Computed values

* film of cubic MgPd (111) on InSe (0001) [P-6m2]: r2SCAN+rVV10 shortest distance across 2.57 Å, interface dipole -0.08 eV